DFT results

r2SCAN run on V4Rh (C2/m) finished: unit-cell volume = 132.2 Å³, number of formula units Z = 2, volume per atom = 13.22 Å³
vdW-DF-C09 run on NbMoS4 (C2/m) finished: unit cell volume = 433.5 Å³, number of atoms in the cell = 24
r2SCAN run on Mo6GeSi (Pm-3) finished: volume of the conventional unit cell (8 atoms) = 118.3 Å³
SCAN run on Rh2AgSn (Fm-3m) finished: cell volume V = 253.8 Å³, number of formula units Z = 4, volume per atom = 15.86 Å³
rigid-ion Morse (force field) run on SnGeSi6O16 (Fmmm) finished: conventional cell volume = 854.8 Å³, number of formula units Z = 4
r2SCAN run on CoNi2Ge2 (Pmma) finished: unit cell volume = 126.0 Å³, number of formula units Z = 2
r2SCAN run on Nb3WSn2 (Amm2) finished: unit cell volume = 223.3 Å³, number of atoms in the cell = 12
r2SCAN+rVV10 run on Ta2Mo2O11 (R-3m) finished: unit-cell volume (hexagonal axes) = 686.2 Å³, number of atoms in the cell = 45, volume per atom = 15.25 Å³
r2SCAN+D4 run on InAlTe3 (P21/c) finished: cell volume = 684.2 Å³, number of formula units Z = 4, volume per atom = 34.21 Å³
PBE+U run on PrMn4Fe3O12 (Im-3) finished: conventional cell volume (Z = 2) = 427.6 Å³
PET-MAD-S 1.6 (machine-learned potential) run on Ge4ScBi3Te10 (Pm) finished: cell volume V (18 atoms) = 586.1 Å³
PET-MAD-S 1.6 (machine-learned potential) run on Sc2GaAl3 (R-3m) finished: cell volume (hexagonal axes) = 314.4 Å³, number of formula units Z = 3